formula & space group & system & functional & (0/+1) charge transition level above the VBM [eV] & donor ionization energy (0/+1) [eV] & acceptor ionization energy (−1/0) [eV] & (−1/0) charge transition level below the CBM [eV] \\
\hline
rhombohedral CdPdF$_{6}$ & R-3 & point defect V$_{\mathrm{F}}$ & HSE06 & 1.25 & 2.83 & 3.87 & 0.21 \\